PET-OMAD-S+D3(BJ) (machine-learned potential) gives GaAl5P4As2 [Cm, monoclinic] (-2% biaxial strain parallel to (001)) a strain energy of 7.168 meV per atom and a direction-averaged in-plane stress σip (positive for tension) of -2.873 GPa.

PBEsol gives ordered Mg0.5Hg0.5Te [Pmn21, orthorhombic] (-1.5% axial strain in the [010] direction) a strain energy of 0.907 meV per atom and a uniaxial stress (tension positive) of -0.541 GPa.

PBEsol predicts that InGa4P3Sb2 [Imm2] (-0.8% uniaxial strain along [001]) has a strain energy of 0.348 meV per atom and a uniaxial stress (tension positive) of -0.541 GPa.

PBEsol gives RuFe2ZnC [P4/mmm, tetragonal] (+2.4% axial strain in the [001] direction) a strain energy of 8.986 meV per atom and a uniaxial stress (tension positive) of 10.50 GPa.

SevenNet-0 (machine-learned potential) predicts that Ba2SrO3 [Immm, orthorhombic] (-3% axial strain in the [010] direction) has a strain energy of 5.708 meV per atom and a uniaxial stress (tension positive) of -3.106 GPa.

PBEsol predicts that ordered CaMgSi0.75Ge0.25 [I4mm, tetragonal] (+1.5% biaxial (001) strain at constant perpendicular cell length) has a strain energy of 3.531 meV per atom and a direction-averaged in-plane stress σip (positive for tension) of 1.672 GPa.

PBEsol gives CsAgMgTe2 [I-4m2, tetragonal] (+3% axial strain in the [100] direction) a strain energy of 3.933 meV per atom and a uniaxial stress (tension positive) of 1.312 GPa.

rVV10 predicts that HfSnPtSe6 [R3] (-2.4% biaxial strain in the (0001) plane) has a strain energy of 9.400 meV per atom and a direction-averaged in-plane stress σip (positive for tension) of -2.514 GPa.